Computed values

Calculations on Tl2Cr2TaSe6 (C2/m) with r²SCAN+rVV10 yield a computed width of the forbidden gap in the insulating spin sub-band of 0.86 eV.

Calculations on K3Ag2FeF9 (C2/m) with r²SCAN+U yield a computed width of the forbidden gap in the insulating spin sub-band of 2.13 eV.

With r2SCAN, we obtain for Ca2MgTaO6 (P21/c) a computed width of the forbidden gap in the insulating spin sub-band of 5.44 eV.

With r²SCAN+U+rVV10, we obtain for KV2Br6 (C2/m) a computed width of the forbidden gap in the insulating spin sub-band of 4.60 eV.

With r2SCAN, we obtain for FrAm2F8 (C2/m) a computed width of the forbidden gap in the insulating spin sub-band of 5.38 eV.

Calculations on TlNp2Br8 (P-1) with r²SCAN+rVV10 yield a computed width of the forbidden gap in the insulating spin sub-band of 2.79 eV.

With r2SCAN, we obtain for Li2FePd3O8 (R-3m) a computed width of the forbidden gap in the insulating spin sub-band of 0.95 eV.